Ge₁₃Te₁₀S₃ (No. 146), temperature: 300 by derived from AMSET without the carriers' screening of phonons (r2SCAN's bands fitted to HSE06's, with spin-orbit coupling), and from the phonons' Boltzmann equation (r2SCAN+rVV10) -> peak figure of merit with holes at 300 K for the calculated lattice 0.48